## CuScTe$_2$ in C2/m, no. 12
r2SCAN+rVV10 results
K/μ: 1.78
longitudinal sound velocity: 3.81 km s⁻¹
transverse sound velocity: 2.16 km s⁻¹
v$_m$: 2.40 km s⁻¹
Debye characteristic temperature: 245 K
κ$_{ph}$,min: 0.53 W m⁻¹ K⁻¹

## Pd impurity at the Ti site of the TiSi(101)/Si(001) heterointerface, at a coverage of 1.69 × 10¹⁴ atoms cm⁻²
DFT (r2SCAN) results
remark: another sort of site lies lower; a lone dopant may differ; an idealized interface; this method failed its lab check
dopant energy at the interface relative to that in bulk TiSi: -0.05 eV
change in n-type Schottky barrier height (doped − undoped): 0.00 eV

## Ba$_2$SmNbO$_6$ in Fm-3m, no. 225, electrons as charge carriers
hybrid DFT (HSE06) results
thermopower S with 1e+18 carriers/cm³ at 600 K: -726 μV/K
thermopower S with 1e+19 carriers/cm³ at 600 K: -528 μV/K
thermopower S with 1e+20 carriers/cm³ at 600 K: -330 μV/K
thermopower S with 1e+21 carriers/cm³ at 600 K: -136 μV/K

## ordered Hf$_{0.5}$Zr$_{0.5}$O$_2$ in Pc, no. 7, (Al$_\text{Hf}$–Y$_\text{Zr}$) defect complex, ordered alloy
hybrid DFT (HSE06) results
remark: the host may rearrange around Al_Hf–Y_Zr(0)
metastable E(-1/0) - E$_{VBM}$: 1.72 eV
metastable E$_{CBM}$ - E(-1/0): 3.86 eV

## Sn$_2$SiGeO$_8$ in C2, no. 5, neutral V$_\text{O}$ (site 3 of 4), 24-site supercell
DFT (r2SCAN) results
greatest distance moved by any host atom: 0.444 Å

## PbZnInBr5 in C2/c
r2SCAN+rVV10 results
lead electric field gradient (V$_{zz}$): -17.1 ×10²¹ V/m²
η$_Q$(Pb): 0.13
zinc electric field gradient (V$_{zz}$): -1.22 ×10²¹ V/m²
η$_Q$(Zn): 0.37
absolute value of eQV_zz/h at the zinc nucleus: 3.59 MHz
highest pure quadrupole resonance frequency of zinc: 1.05 MHz

## Na$_4$CrSbO$_6$ in C2, no. 5
r2SCAN+U results
net spin moment: 0.00 μB/atom

## CuAu(101)/β-silicon nitride-type Si$_3$N$_4$(10−10) interface
r2SCAN+rVV10 results
equilibrium interfacial distance d$_0$: 1.95 Å

## Hf$_4$AlC$_2$ in Cmcm, no. 63
DFT (r2SCAN) results
elastic constant C$_{11}$: 328 GPa
elastic constant C$_{12}$: 110 GPa
elastic constant C$_{13}$: 90.1 GPa
elastic constant C$_{22}$: 279 GPa
elastic constant C$_{23}$: 109 GPa
elastic constant C$_{33}$: 288 GPa

## SrLa$_4$Y$_3$Se$_8$ in R-3m, no. 166
r2SCAN+rVV10 results
shear modulus G: 37.3 GPa
Young's modulus (Y): 96.0 GPa
Poisson's ratio: 0.29
ρ: 6.04 g/cm3
bulk modulus B: 75.3 GPa
A$_U$: 2.9

## C$_{10}$H$_6$CdN$_{12}$ in I4$_1$/amd, no. 141
r2SCAN+rVV10 results
pressure derivative of the band gap: -85.4 meV/GPa
calculated derivative of the band gap with respect to ln V: 2.19 eV
calculated rate of change of the minimum vertical gap with the natural logarithm of volume: 2.21 eV
bulk modulus B: 25.6 GPa

## Ba$_3$Zn$_3$Bi in P6$_3$/m, no. 176
DFT (r2SCAN) results
calculated band gap E$_g$: 0.00 eV